r2SCAN+rVV10 with HSE06 band edges gives a sulfur-on-fluorine antisite defect (SF) in SrBiS2F in #129 (in the growth that favours it most) (remark: By its imaginary polar vibration the perfect crystal would distort at 0 K, and these numbers are for the undistorted form) a defect formation energy at the valence band maximum (q = +1) of 1.69 eV and a defect formation energy at the valence band maximum (q = -1) of 3.95 eV.
r2SCAN with HSE06 band edges predicts that interstitial Sn in cubic BaSnO3 in Pm-3m (in the growth that favours it most) (remark: further charges may be stable) has a defect formation energy at the valence band maximum (q = 0) of 7.59 eV.
r2SCAN with HSE06 band edges gives a silicon vacancy defect (VSi) in Ca2ZrTiSi2O10 in #2 (in the growth that favours it most) (remark: further charges may be stable) a defect formation energy at the valence band maximum (q = -2) of 10.12 eV, a defect formation energy at the valence band maximum (q = -3) of 12.30 eV and a defect formation energy at the valence band maximum (q = -4) of 14.84 eV.
r2SCAN with HSE06 band edges gives a native aluminum interstitial (Al_i) in GaAl2P3 in #9 (in the growth that favours it most) (remark: further charges may be stable) a defect formation energy at the valence band maximum (q = +3) of 0.15 eV and a defect formation energy at the valence band maximum (q = +2) of 1.28 eV.
r2SCAN with HSE06 band edges predicts that a sulfur vacancy defect (VS) in wurtzstannite Cu2CdGeS4 (site 4b at 0.23 0.84 0.86, in the growth that favours it most) (remark: further charges may be stable) has a defect formation energy at the valence band maximum (q = 0) of 1.34 eV.
r2SCAN with HSE06 band edges gives a cobalt-for-gallium substitution (CoGa) in hexagonal GaN (in the growth that favours it most) a defect formation energy at the valence band maximum (q = +2) of 1.44 eV, a defect formation energy at the valence band maximum (q = +1) of 1.82 eV, a defect formation energy at the valence band maximum (q = 0) of 2.51 eV and a defect formation energy at the valence band maximum (q = -1) of 4.31 eV.
r2SCAN with HSE06 band edges predicts that Al on Zr's site in CaY2ZrO6 in R3 (in the growth that favours it most) (remark: further charges may be stable) has a defect formation energy at the valence band maximum (q = 0) of 2.32 eV and a defect formation energy at the valence band maximum (q = -1) of 3.90 eV.
r2SCAN with HSE06 band edges gives a native phosphorus interstitial (P_i) in ordered AlAs0.5P0.5 in #115 (in the growth that favours it most) a defect formation energy at the valence band maximum (q = +1) of 2.45 eV, a defect formation energy at the valence band maximum (q = 0) of 3.43 eV and a defect formation energy at the valence band maximum (q = -1) of 4.61 eV.
r2SCAN with HSE06 band edges predicts that a silicon-for-antimony substitution (SiSb) in SbO(AsO4) in #19 (in the growth that favours it most) has a defect formation energy at the valence band maximum (q = +1) of 1.70 eV, a defect formation energy at the valence band maximum (q = 0) of 2.66 eV and a defect formation energy at the valence band maximum (q = -1) of 4.45 eV.
r2SCAN with HSE06 band edges predicts that a magnesium-for-copper substitution (MgCu) in Ag2CuAsO4 in #1 (in the growth that favours it most) (remark: further charges may be stable) has a defect formation energy at the valence band maximum (q = 0) of 1.00 eV.
r2SCAN with HSE06 band edges gives a magnesium-on-copper antisite defect (MgCu) in CuMg2InS4 in #121 (in the growth that favours it most) (remark: further charges may be stable) a defect formation energy at the valence band maximum (q = +1) of -1.22 eV and a defect formation energy at the valence band maximum (q = -1) of 4.04 eV.
r2SCAN+rVV10 with HSE06 band edges predicts that an oxygen vacancy defect (VO) in WOF4 in #79 (in the growth that favours it most) (remark: further charges may be stable) has a defect formation energy at the valence band maximum (q = +2) of -6.89 eV and a defect formation energy at the valence band maximum (q = +1) of -3.72 eV.
r2SCAN with HSE06 band edges gives a hydrogen-for-sulfur substitution (HS) in zinc-blende ZnS in #216 (in the growth that favours it most) a defect formation energy at the valence band maximum (q = +1) of 0.38 eV, a defect formation energy at the valence band maximum (q = -1) of 5.33 eV, a defect formation energy at the valence band maximum (q = -2) of 9.19 eV and a defect formation energy at the valence band maximum (q = -3) of 12.90 eV.
r2SCAN+rVV10 with HSE06 band edges predicts that a barium vacancy defect (VBa) in Ba6Te3SeS2 in #12 (site 8j at 0.25 0.33 0.73, in the growth that favours it most) has a defect formation energy at the valence band maximum (q = +4) of 1.59 eV, a defect formation energy at the valence band maximum (q = +3) of 1.44 eV, a defect formation energy at the valence band maximum (q = +2) of 1.17 eV, a defect formation energy at the valence band maximum (q = +1) of 1.95 eV, a defect formation energy at the valence band maximum (q = 0) of 2.40 eV and a defect formation energy at the valence band maximum (q = -1) of 2.81 eV.
r2SCAN with HSE06 band edges predicts that a magnesium-for-dysprosium substitution (MgDy) in Li3DySb2 in #164 (in the growth that favours it most) has a defect formation energy at the valence band maximum (q = 0) of 0.50 eV and a defect formation energy at the valence band maximum (q = -1) of 0.50 eV.
r2SCAN+rVV10 with HSE06 band edges gives a tin vacancy defect (VSn) in ordered Sn0.5Ge0.5Te in #160 (in the growth that favours it most) (remark: Its formation energy is below zero at every Fermi level, so either the crystal takes up this defect in bulk, or a competing phase that would limit it isn't listed) a defect formation energy at the valence band maximum (q = 0) of -0.27 eV, a defect formation energy at the valence band maximum (q = -1) of -0.26 eV and a defect formation energy at the valence band maximum (q = -2) of -0.23 eV.